Calculated properties

| compound | symmetry | method | unit cell volume [Å³] | number of formula units Z |
|---|---|---|---|---|
| Ge5Si2C | Cmm2, orthorhombic | optB88-vdW | 316.1 | 2 |